First-principles data

formula, symmetry, theory, result
Al1 Ba1 O6 Sr1 Ta1, "F-43m, No. 216", r2SCAN, unit cell volume 490.9 Å³; number of atoms in the cell 40; volume per atom 12.27 Å³
lithium cobalt germanide LiCo₂Ge, "Fm-3m, No. 225", LDA, unit-cell volume (Z = 4) 162.5 Å³
As1 N2 Nb4 P1, "P-6m2, No. 187", MACE-MPA-0 (machine-learned potential), volume of the conventional unit cell (Z = 1) 108.1 Å³
B1 I1 N2 Sr2, "R-3m, No. 166", r2SCAN+rVV10, volume of the unit cell (hexagonal axes) 414.7 Å³; number of formula units Z 3; volume per atom 23.04 Å³